Q: What does PBEsol+DMFT give for WCo3 intermetallic in R-3m, rhombohedral?
A: The Sommerfeld constant is 16.708 mJ/(mol K²).

Task: estimate the PBEsol+DMFT result for Ta3Ru intermetallic in Fm-3m, cubic.
Answer: Sommerfeld constant 4.804 mJ/(mol K²)

Q: What does PBEsol+DMFT give for Co3Ni4 in I4/mmm (+1.6% uniaxial strain along [001])?
A: The Sommerfeld constant is 140.00 mJ/(mol K²).

Q: What does PBEsol+DMFT give for the chromium niobium tungsten nitride Cr2NbWN4 in P3m1, trigonal?
A: The Sommerfeld constant is 9.848 mJ/(mol K²).

Q: What does PBEsol+DMFT give for WMn2Pt intermetallic in P4/mmm, tetragonal (-0.8% uniaxial strain along [110])?
A: The Sommerfeld constant is 26.492 mJ/(mol K²).

Q: What does PBEsol+DMFT give for the nickel gallium phosphide Ni5GaP in P4/mmm, tetragonal (-2% biaxial strain in the (100) plane)?
A: The Sommerfeld constant is 3.353 mJ/(mol K²).

Task: estimate the PBEsol+DMFT result for CoIn8 intermetallic in P-62m, hexagonal (-1.5% biaxial strain in the (0001) plane).
Answer: Sommerfeld constant 11.871 mJ/(mol K²)

Q: What does PBEsol+DMFT give for a (100)-oriented surface of Rh4Ni5 intermetallic in I4/mmm, tetragonal (7.7 Å film)?
A: The Sommerfeld constant is 106.29 mJ/(mol K²).

Q: What does PBEsol+DMFT give for a (110)-oriented surface of Hf2ZrCoCu2Al3 in Amm2, orthorhombic (5.6 Å film)?
A: The Sommerfeld constant is 19.584 mJ/(mol K²).

Q: What does PBEsol+DMFT give for Ti4CN2 in I4/mmm, tetragonal (on the lattice of Hf4CN2)?
A: The Sommerfeld constant is 18.067 mJ/(mol K²).

Task: estimate the PBEsol+DMFT result for LaFe2Sn intermetallic in P6_3/mmc, hexagonal.
Answer: Sommerfeld constant 67.24 mJ/(mol K²)

Task: estimate the PBEsol+DMFT result for Nb3Mn intermetallic in Cmmm, orthorhombic.
Answer: Sommerfeld constant 15.584 mJ/(mol K²)